DFT results

With r2SCAN+rVV10, we obtain for C12H14Cl4CuF2N2 [P21/c] an intralayer hole effective mass of 1.2 m0, a mdh* of 1.3 m0, a 300 K effective density of valence-band states NV of 3.9e+19 per cm³, a ΔE to next VB (same spin) of 0.10 eV and a depth of the opposite-spin valence-band top below the VBM of 0.37 eV.
Calculations on triclinic CrPSe₃ [P1̄] with r2SCAN+rVV10 yield an intralayer hole effective mass of 1.6 m0, a mdh* of 2.4 m0, a 300 K effective density of valence-band states NV of 9.2e+19 per cm³, a ΔE to next VB (same spin) of 0.17 eV and a depth of the opposite-spin valence-band top below the VBM of 0.27 eV.
With r2SCAN+rVV10, we obtain for monoclinic LiCe₂Br₆ [C2/m] an intralayer hole effective mass of 12 m0, a mdh* of 14 m0, a 300 K effective density of valence-band states NV of 1.3e+21 per cm³ and a ΔE to next VB (same spin) of 0.01 eV.